{"compound": "Hf2ZrC2N", "space_group": "P3m1", "method": "DFT (PBE)", "formation energy from the elements [eV/atom]": -1.30}
{"compound": "rock-salt magnesium sulfide", "method": "HSE06@PBE", "calculated bandgap [eV]": 3.88}